Simulation summary

| Crystal | Space group | Method | Result |
|---|---|---|---|
| Rb3NaH4Po4 | Imm2, #44 | PET-MAD-S 1.6 (machine-learned potential) | cell volume V 773.7 Å³; number of formula units Z 2; volume per atom 32.24 Å³ |
| CaPdGa2Si | Imm2, #44 | PET-OMat-S (machine-learned potential) | conventional cell volume (10 atoms) 187.4 Å³; volume per atom 18.74 Å³ |